Computed values

tetragonal CuIn₅Te₈ (space group P-42m, No. 111)
functional: r2SCAN+rVV10
S_vib(50 K): 133 J/(mol K)
S_vib(100 K): 294 J/(mol K)
S_vib(200 K): 507 J/(mol K)
S_vib(298 K): 641 J/(mol K)
S_vib(600 K): 881 J/(mol K)
S_vib(1000 K): 1058 J/(mol K)

TiP-type MoC
functional: PBEsol+DMFT
electronic specific heat coefficient C_el/T: 1.540 mJ/(mol K²)
experimental value: MoC (phase not stated): Sommerfeld coefficient = 4.4 mJ/(mol K²) (nearly stoichiometric, composition closest to 1:1)

WTaB glass (atomic ratio W:Ta:B = 45:23:32)
functional: DFT-r2SCAN
remark: a learned potential made the glass
D(E_F): 0.44 per eV per atom
unrenormalised electronic heat capacity coefficient: 1.2 ×10⁻⁴ k_B/K per atom

orthorhombic NaReO₂F₂ (space group Cmcm, No. 63)
functional: DFT-r2SCAN
formation energy relative to the convex hull: 0.0 meV atom⁻¹
cohesive energy (E_coh): 5.01 eV/atom
total DOS at the Fermi energy: 0.20 per eV per atom
unenhanced Sommerfeld coefficient γ: 2.88 mJ/(mol K²)
ρ_calc: 5.80 g cm⁻³
DFT+SOC formation energy: -2.325 eV/atom

tetragonal LaCoNiSi₂ (space group I-4m2, No. 119)
functional: DFT-r2SCAN
formation energy relative to the convex hull: 0.0 meV atom⁻¹
cohesive energy (E_coh): 5.26 eV/atom
total DOS at the Fermi energy: 0.45 per eV per atom
unenhanced Sommerfeld coefficient γ: 5.30 mJ/(mol K²)
ρ_calc: 6.37 g cm⁻³

monoclinic GaAl₃Sb₃As (space group Pm, No. 6)
functional: PET-OMAD-S (machine-learned potential)
frequency of the lowest Γ-point optical mode (negative values denote imaginary frequencies): 47.47 1/cm
average linear CTE at 300 K: 4.449 ppm/K
Grüneisen coefficient at a temperature of 300 K: 0.509
C_p(300 K): 183.76 J/(mol K)
S at 298.15 K: 264.64 J/(mol K)

trigonal MgZnMo₂As₄ (space group P-3m1, No. 164)
functional: PBEsol+DMFT
electronic specific heat coefficient C_el/T: 4.320 mJ/(mol K²)

rhombohedral Sr₇CaPd₂O₁₂ (space group R32, No. 155)
functional: DFT-r2SCAN
Cv (T = 50 K): 79 J/(mol K)
Cv (T = 100 K): 213 J/(mol K)
Cv (T = 200 K): 383 J/(mol K)
Cv (T = 298 K): 458 J/(mol K)
Cv (T = 600 K): 524 J/(mol K)
Cv (T = 1000 K): 539 J/(mol K)

cubic TiCoNiSi (space group F-43m, No. 216)
functional: DFT-r2SCAN
formation energy relative to the convex hull: 116 meV atom⁻¹
cohesive energy (E_coh): 5.28 eV/atom
total DOS at the Fermi energy: 0.40 per eV per atom
unenhanced Sommerfeld coefficient γ: 3.76 mJ/(mol K²)
ρ_calc: 6.80 g cm⁻³

monoclinic Cu₂Sb₂Se₅ (space group C2/m, No. 12)
functional: r2SCAN+rVV10
formation energy relative to the convex hull: 77 meV atom⁻¹
cohesive energy (E_coh): 3.21 eV/atom
total DOS at the Fermi energy: 0.53 per eV per atom
unenhanced Sommerfeld coefficient γ: 11.16 mJ/(mol K²)
ρ_calc: 5.75 g cm⁻³
DFT+SOC formation energy: -0.164 eV/atom

Ta3TiW2Pt2 (space group I4mm)
functional: PBEsol+DMFT
electronic specific heat coefficient C_el/T: 14.800 mJ/(mol K²)

monoclinic Cd₂(SO₄)(OH)₂ (space group C2/c, No. 15)
functional: DFT-r2SCAN
S_vib(50 K): 25 J/(mol K)
S_vib(100 K): 70 J/(mol K)
S_vib(200 K): 147 J/(mol K)
S_vib(298 K): 210 J/(mol K)
S_vib(600 K): 352 J/(mol K)
S_vib(1000 K): 473 J/(mol K)

orthorhombic Y₄CS₂ (space group Cmmm, No. 65)
functional: DFT-r2SCAN
formation energy relative to the convex hull: 46 meV atom⁻¹
cohesive energy (E_coh): 5.81 eV/atom
total DOS at the Fermi energy: 0.41 per eV per atom
unenhanced Sommerfeld coefficient γ: 6.86 mJ/(mol K²)
ρ_calc: 4.51 g cm⁻³

Ge3SbTe6 (space group P21/m)
functional: r2SCAN+rVV10
formation energy relative to the convex hull: 97 meV atom⁻¹
cohesive energy (E_coh): 2.98 eV/atom
total DOS at the Fermi energy: 0.24 per eV per atom
unenhanced Sommerfeld coefficient γ: 5.6 mJ/(mol K²)
ρ_calc: 6.17 g cm⁻³
DFT+SOC formation energy: 0.017 eV/atom

monoclinic WV₃Se₈ (space group Cm, No. 8), 2D slab, 1 layer
functional: PBEsol+DMFT
electronic specific heat coefficient C_el/T: 44.48 mJ/(mol K²)

orthorhombic Mo₄Mn₂Si₅ (space group Ibam, No. 72)
functional: a learned potential, harmonic, on a structure that the potential relaxed and DFT didn't
first phononic band gap edge ratio from a machine-learned interatomic potential (upper/lower, 1 when there is no gap): 1
zero-point energy from a machine-learned potential: 47.9 meV atom⁻¹
vibrational contribution to the entropy at T = 298 K (ML potential): 263 J/(mol K)

cubic KSrMg₄ (space group F-43m, No. 216)
functional: DFT-PBEsol
frequency of the lowest Γ-point optical mode (negative values denote imaginary frequencies): 104.4 1/cm
average linear CTE at 300 K: 26.04 ppm/K
Grüneisen coefficient at a temperature of 300 K: 1.353
C_p(300 K): 152.40 J/(mol K)
S at 298.15 K: 237.96 J/(mol K)

cubic ScMgPdPt (space group F-43m, No. 216)
functional: DFT-r2SCAN
formation energy relative to the convex hull: 8 meV atom⁻¹
cohesive energy (E_coh): 4.89 eV/atom
total DOS at the Fermi energy: 0.56 per eV per atom
unenhanced Sommerfeld coefficient γ: 5.24 mJ/(mol K²)
ρ_calc: 9.22 g cm⁻³
DFT+SOC formation energy: -0.996 eV/atom

Cu3Se2F2 (space group P21/c)
functional: DFT-r2SCAN
formation energy relative to the convex hull: 115 meV atom⁻¹
cohesive energy (E_coh): 3.43 eV/atom
total DOS at the Fermi energy: 0.14 per eV per atom
unenhanced Sommerfeld coefficient γ: 2.24 mJ/(mol K²)
ρ_calc: 5.38 g cm⁻³

tetragonal ordered Sc₀.₅Al₀.₅N (space group P4/nmm, No. 129)
functional: DFT-r2SCAN
S at 298.15 K: 29.02 J/(mol K)

Sm3ReO7 (space group Amm2)
functional: DFT-r2SCAN
S_vib(50 K): 23 J/(mol K)
S_vib(100 K): 72 J/(mol K)
S_vib(200 K): 169 J/(mol K)
S_vib(298 K): 250 J/(mol K)
S_vib(600 K): 419 J/(mol K)
S_vib(1000 K): 553 J/(mol K)

monoclinic NbW₄ (space group C2/m, No. 12)
functional: PBEsol+DMFT
electronic specific heat coefficient C_el/T: 4.560 mJ/(mol K²)

Sc2FeZn (space group P4/mmm)
functional: DFT-r2SCAN
formation energy relative to the convex hull: 97 meV atom⁻¹
cohesive energy (E_coh): 3.72 eV/atom
total DOS at the Fermi energy: 0.92 per eV per atom
unenhanced Sommerfeld coefficient γ: 8.68 mJ/(mol K²)
ρ_calc: 4.95 g cm⁻³

cubic CaRh₂Sn (space group Fm-3m, No. 225)
functional: DFT-r2SCAN
S_vib(50 K): 13.2 J/(mol K)
S_vib(100 K): 47.6 J/(mol K)
S_vib(200 K): 102.4 J/(mol K)
S_vib(298 K): 139.2 J/(mol K)
S_vib(600 K): 207.2 J/(mol K)
S_vib(1000 K): 257.6 J/(mol K)